Compound & Space group & Method & Result \\
\hline
In3PAs2 & I-4m2 & SevenNet-0+D3(BJ) (machine-learned potential) & conventional cell volume (Z = 2) 327.4 Å³ \\
rhombohedral ZnAl$_2$HfO$_6$ & R3, No. 146 & BLYP & conventional cell volume (hexagonal axes, Z = 3) 308.8 Å³ \\
orthorhombic BaCaZnAs$_2$ & Cmc2$_1$, No. 36 & DFT-r2SCAN & conventional cell volume (20 atoms) 534.4 Å³ \\
NaCl-type RbCl & - & DFT-HSE06 & conventional cell volume 295.2 Å³; number of formula units Z 4 \\
orthorhombic Nb$_6$CN$_5$ & Amm2, No. 38 & HSEsol & conventional cell volume 268.5 Å³; number of formula units Z 2 \\
tetragonal RuAl & P4$_2$/mmc, No. 131 & AM05 & conventional cell volume (Z = 4) 111.3 Å³ \\
orthorhombic TiNbSi & Ima2, No. 46 & DFT-r2SCAN & conventional cell volume 189.7 Å³; number of atoms in the cell 12 \\
rhombohedral SnSe$_2$ & R$\bar{3}$m, No. 166 & rVV10 & conventional cell volume (hexagonal axes, Z = 3) 247.9 Å³ \\
Pt & Fm-3m & DFT (LDA) & conventional cell volume 58.80 Å³; number of atoms in the cell 4; volume per atom 14.70 Å³ \\
monoclinic WPtS$_4$ & P2/m, No. 10 & rev-vdW-DF2 & conventional cell volume (Z = 1) 113.4 Å³ \\
monoclinic Rb$_3$PaPu$_2$Se$_6$ & C2/m, No. 12 & r2SCAN+rVV10 & conventional cell volume (24 atoms) 764.4 Å³; volume per atom 31.85 Å³ \\
monoclinic Al$_7$GaP$_3$As$_4$Sb & Pm, No. 6 & PET-OMat-S+D3(BJ) (machine-learned potential) & conventional cell volume 359.7 Å³; number of formula units Z 1 \\
orthorhombic Ni$_{12}$AlB$_5$ & Immm, No. 71 & DFT-r2SCAN & conventional cell volume (Z = 2) 329.0 Å³; volume per atom 9.140 Å³ \\
rhombohedral KIn(SH)$_3$ & R$\bar{3}$, No. 148 & r2SCAN+rVV10 & conventional cell volume (hexagonal axes, 48 atoms) 1065 Å³ \\
trigonal Pt$_3$Ni$_2$ & P$\bar{3}$m1, No. 164 & DFT-PBEsol & conventional cell volume (Z = 1) 71.09 Å³ \\
MgCdGe2P4 & I-4 & DFT-r2SCAN & conventional cell volume 355.4 Å³; number of atoms in the cell 16 \\
orthorhombic Pt$_3$S$_2$ & Immm, No. 71 & r2SCAN+rVV10 & conventional cell volume (10 atoms) 174.6 Å³; volume per atom 17.46 Å³ \\
tetragonal In$_2$HfBr$_5$I & I4mm, No. 107 & r2SCAN+rVV10 & conventional cell volume (18 atoms) 605.4 Å³ \\
cubic Ti$_3$TaC & Pm$\bar{3}$m, No. 221 & TM & conventional cell volume (5 atoms) 74.38 Å³; volume per atom 14.88 Å³ \\
Nb$_2$CAs MAX phase & P6$_3$/mmc, No. 194 & revTPSS & conventional cell volume (8 atoms) 113.3 Å³ \\
rhombohedral Mg$_2$Cd$_2$Zn$_3$O$_7$ & R3m, No. 160 & SevenNet-0+D3(BJ) (machine-learned potential) & conventional cell volume (hexagonal axes) 557.9 Å³; number of formula units Z 3 \\
hexagonal YSF & P6$_3$mc, No. 186 & DFT-r2SCAN & conventional cell volume (6 atoms) 115.6 Å³; volume per atom 19.27 Å³ \\
tetragonal TaW$_2$Mo$_5$ & I4/mmm, No. 139 & DFT-PBEsol & conventional cell volume (Z = 2) 249.6 Å³ \\
trigonal AgFe$_8$Ga$_7$Te$_8$O$_{48}$ & P312, No. 149 & DFT-HSE06 & conventional cell volume 763.2 Å³; number of formula units Z 1; volume per atom 10.60 Å³ \\